Simulation summary

* HfSn (P213): PBEsol net magnetic moment 0.00 μB/atom
* YRh2Sn (#225): r2SCAN net magnetic moment 0.19 μB/atom
* BaGa3Sn (#107): r²SCAN+rVV10 net magnetic moment 0.00 μB/atom
* Fe2Ga2As2O9 (#55): r²SCAN+U net magnetic moment 0.00 μB/atom